Simulation summary

Task: estimate the r²SCAN+rVV10 result for Ga4Sb3As (P-43m).
Answer: C11 94.3 GPa, C12 41.9 GPa and C44 46.8 GPa

Q: What does HSE06 + spin-orbit coupling give for holes in the valence band of CdO₅Se₂ (C2/c)?
A: The Seebeck coefficient (1e+18 cm⁻³ doping, 600 K) is 767 μV K⁻¹, the Seebeck coefficient (1e+19 cm⁻³ doping, 600 K) is 569 μV K⁻¹, the Seebeck coefficient (1e+20 cm⁻³ doping, 600 K) is 371 μV K⁻¹ and the Seebeck coefficient (1e+21 cm⁻³ doping, 600 K) is 178 μV K⁻¹.

Q: What does DFT (r2SCAN) give for Mn3C (Pnma)?
A: The average on-site force constant of Mn is 171 N/m and the average on-site force constant of C is 144 N/m.

Q: What does DFT (r2SCAN) give for CoNi2Ga2Ge (P212121)?
A: The enthalpy of formation is -0.27 eV/atom.

Q: What does r²SCAN+rVV10 give for BNbS (P3̄m1)?
A: The ħω_p is 2.79 eV, the root mean square (RMS) electron velocity on the Fermi surface is 4.48 ×10⁵ m/s, the product of resistivity and mean free path is 34.0 ×10⁻¹⁶ Ω m², the minimum plasma frequency is 0.67 eV, the maximum plasma energy ħω_p is 3.39 eV and the resistivity × MFP along the best axis is 23.1 ×10⁻¹⁶ Ω m².

Q: What does DFT (r2SCAN) give for YSnF7 (P21)?
A: The position of the strongest Raman peak is 637 cm-1, the percentage contribution of the strongest mode to the total integrated Raman intensity is 37, the scattering efficiency of the strongest Raman-active phonon is 23 ×10⁻⁹ per cm per sr, the sum of the scattering efficiencies of all Raman lines is 63 ×10⁻⁹ per cm per sr and the average electronic contribution to the dielectric constant is 2.16.

Task: estimate the HSEsol result for RuN2 (Pnnm).
Answer: electronic density of states near the Fermi level (within about 0.4 eV) 0.242 states/eV per atom

Q: What does DFT (r2SCAN) give for C14 Os₂Sc?
A: The Fermi-level density of states g(EF) in the presence of SOC is 0.91 per eV per atom and the E_coh (SOC) is 6.98 eV/atom.

Q: What does r²SCAN+rVV10 shifted to the HSE06 gap give for Cl₈PbPu₂ (C2/m)?
A: The refractive index for 589 nm light polarised parallel to the b-axis is 1.78, the refractive index at 589 nm at 32° to the c axis is 1.82 and the index of refraction at 19° to the a-axis for a wavelength of 589 nm is 1.87.

Task: estimate the hybrid DFT (HSE06) result for Ba₂Cu₂SSe₂ (C2/m).
Answer: computed band gap 1.97 eV

Q: What does DFT (r2SCAN) give for AgF₄Rb₃ (Pmn2₁)?
A: The energy separation between the two highest valence bands is 0.00 eV.

Task: estimate the r²SCAN + spin-orbit coupling result for electron carriers in F₆PbZr (Cmme).
Answer: Seebeck coefficient (1e+18 cm⁻³ doping, 300 K) -694 μV K⁻¹, Seebeck coefficient (1e+19 cm⁻³ doping, 300 K) -496 μV K⁻¹, Seebeck coefficient (1e+20 cm⁻³ doping, 300 K) -304 μV K⁻¹ and Seebeck coefficient (1e+21 cm⁻³ doping, 300 K) -130 μV K⁻¹

Task: estimate the r²SCAN with HSE06 band edges result for antisite O on the S sublattice in Ba₂Na₂O₂S₄U (P1̄) (site 2i at 0.1 0.2 0.62).
Answer: (0/+) CTL above the VBM 0.51 eV and (0/+) CTL below the CBM 2.05 eV

Q: What does DFT (r2SCAN) give for SnSiC (P-3m1) (+3% uniaxial strain along [1-100])?
A: The mean atomic volume is 18.2 Å^3/atom.

Q: What does DFT (r2SCAN) give for Ca₂PRh₃ (R3̄m)?
A: The mean atomic volume is 16.7 Å^3/atom.

Q: What does DFT (r2SCAN) give for chalcopyrite BCuSe₂?
A: The max. principal κL (300 K, BTE, r2SCAN) is 7.93 W/(m·K).

Q: What does HSE06 + spin-orbit coupling give for holes in the valence band of AuCdSb (F4̄3m)?
A: The Seebeck coefficient (1e+18 cm⁻³ doping, 600 K) is 6 μV K⁻¹, the Seebeck coefficient (1e+19 cm⁻³ doping, 600 K) is 6 μV K⁻¹, the Seebeck coefficient (1e+20 cm⁻³ doping, 600 K) is 6 μV K⁻¹ and the Seebeck coefficient (1e+21 cm⁻³ doping, 600 K) is 7 μV K⁻¹.

Task: estimate the r²SCAN+rVV10 result for ZnGaAlTe2Se2 (P1).
Answer: nearest-neighbour bond length d(Al–Se) 2.41 angstrom, nearest-neighbour bond length d(Ga–Se) 2.44 angstrom, nearest-neighbour bond length d(Zn–Se) 2.47 angstrom and nearest-neighbour bond length d(Ga–Te) 2.61 angstrom

Q: What does DFT (r2SCAN) give for the (101̄0) C₃CoN₃Sr₃ surface (P6₃/m) (outermost layer N, subsurface Sr)?
A: The surface energy γ is 0.61 J/m².

Task: estimate the r²SCAN + spin-orbit coupling result for holes in the valence band of S₂Se₂SiSr₂ (P2₁/m).
Answer: largest ratio of power factor to scattering time at 300 K 4.4 ×10¹⁰ W/(m K² s), largest ratio of power factor to scattering time at 600 K 11 ×10¹⁰ W/(m K² s) and largest ratio of power factor to scattering time at 900 K 15 ×10¹⁰ W/(m K² s)

Q: What does DFT (r2SCAN) give for Ga₃Rh₄Sn (I4/mmm)?
A: The mean atomic volume is 14.4 Å^3/atom.

Task: estimate the DFT (r2SCAN) result for Pb2TiO(AsO4)2 (P21/c).
Answer: average net Bader charge per Pb atom 1.52 e, average net Bader charge per Ti atom 2.36 e, average net Bader charge per As atom 2.81 e and average net Bader charge per O atom -1.23 e

Q: What does DFT (r2SCAN) give for half-Heusler ZrNiSn (F-43m) (remark: signs depend on the cell's orientation)?
A: The electronic contribution to the Pockels coefficient r41 is 1.99 pm/V.

Q: What does DFT (r2SCAN) give for Sc2MgHg (Fm-3m)?
A: The average volume of scandium atoms by Bader partitioning is 14.2 Å³, the average volume of magnesium atoms by Bader partitioning is 16.1 Å³ and the average volume of mercury atoms by Bader partitioning is 42.8 Å³.